First-principles data

We ran r2SCAN on BaMg(BF4)F3 (R-3) and found that its total magnetic moment per formula unit is 0.00 μB.
We ran PBEsol on NiCu (C2/m) and found that its total magnetic moment per formula unit is 0.21 μB.
When BiPo2Te3 (#63) is calculated with r2SCAN+rVV10, the magnetic moment is 0.00 μB per formula unit.
We ran PBE+D3(BJ) on manganese thiogallate (MnGa2S4) (#160) (remark: another spin order may be lower) and found that its net moment per formula unit is 4.34 μB.
When RhPd3 (#59) is calculated with HSE06 (remark: another spin order may be lower), the total magnetic moment is 2.91 μB per formula unit.
When Sr4Cr3O9 (#143) is calculated with r2SCAN (remark: the magnetic order is undecided), the total magnetization is 0.67 μB per formula unit.
We ran HSE06 on MgRuO4Cl (#12) (remark: another spin order may be lower) and found that its net moment is 1.00 μB/formula unit.
When NaZn2(BO3)Cl2 (#155) is calculated with r2SCAN+rVV10, the total magnetization is 0.00 μB per formula unit.
When HfZn (R-3m) is calculated with r2SCAN, the total spin moment is 0.00 μB/formula unit.
We ran r2SCAN+rVV10 on Sn4S5 (#87) and found that its magnetic moment is 0.00 μB/formula unit.
When Li2MgZnAs2 (#122) is calculated with r2SCAN, the total spin moment is 0.00 μB per formula unit.
When Na3PtAu2Sn3 (P-62m) is calculated with r2SCAN, the magnetic moment is 0.00 μB/formula unit.
We ran r2SCAN+rVV10 on BaPtP2O7 (Pnna) and found that its magnetic moment is 0.00 μB/formula unit.
We ran r2SCAN on SnGe2O6 (#162) and found that its total magnetic moment per formula unit is 0.00 μB.
When LaIrSbH2 (#194) is calculated with r2SCAN, the magnetic moment is 0.00 μB per formula unit.
We ran N12 on WV2S2Se4 (P3m1) (remark: other calculations of this phase find no net moment) and found that its total magnetic moment per formula unit is 1.30 μB.
We ran r2SCAN+rVV10 on Na2Y3Au4 (#139) and found that its total magnetic moment per formula unit is 0.00 μB.
When Sn2Sb2Te4Se (#164) is calculated with HSE06+D3, the net moment per formula unit is 0.00 μB.
When Ba2Rh2In (#15) is calculated with r2SCAN+rVV10, the magnetic moment is 0.00 μB/formula unit.
We ran r2SCAN on RbCuPu2S4 (#63) and found that its net magnetic moment is 0.00 μB/formula unit.
When Sc2NbGa3 (#65) is calculated with r2SCAN, the total magnetic moment is 0.00 μB/formula unit.
We ran r2SCAN+rVV10 on CdSO4·H2O (P21/c) and found that its magnetic moment is 0.00 μB per formula unit.
When CuCo7 (#123) is calculated with PBE (remark: another spin order may be lower), the magnetic moment per formula unit is 11.46 μB.
We ran r2SCAN+rVV10 on Cs2Cd3SnAs4 (#72) and found that its magnetic moment per formula unit is 0.00 μB.